Calculated properties

We ran DFT-r2SCAN on NaPr(SeO4)2 (P-1, #2) (at 300 K) and found that its frequency below which heat is carried in 100 nm grains (50%) is 49 cm-1.